Within rev-vdW-DF2, Pb4S3Se (space group Imm2) (remark: doubtful) is found to have a hole conductivity effective mass (directional harmonic mean) of 0.200 m₀.